According to r²SCAN+rVV10 with HSE06 band edges, F-43m SiGe(110) on Pn-3m Ag2O(110) has a band offset VBM(film) − VBM(substrate) of 0.78 eV and a band offset CBM(film) − CBM(substrate) of 0.76 eV.
At the DFT-HSE06 level, C15H12N4O2 (P-1) shows a computed smallest direct band-gap energy Eg,dir of 2.86 eV and a computed energy gap including spin-orbit interaction of 2.80 eV.
According to DFT-r2SCAN, magnesium cobalt sulfide (Fd-3m) (600 K) has a median free path ℓ of the phonons that carry heat of 47 nm, a median speed of heat-carrying phonons of 3.5 km s⁻¹ and a τ_median of heat-conducting phonons of 13 ps.
According to r²SCAN + spin-orbit coupling, MnNiP₂Sr (I-4m2) has an orbital moment of Ni for c-axis magnetisation of 0.029 Bohr magnetons and a P orbital moment for magnetization along the a axis of 0.000 Bohr magnetons.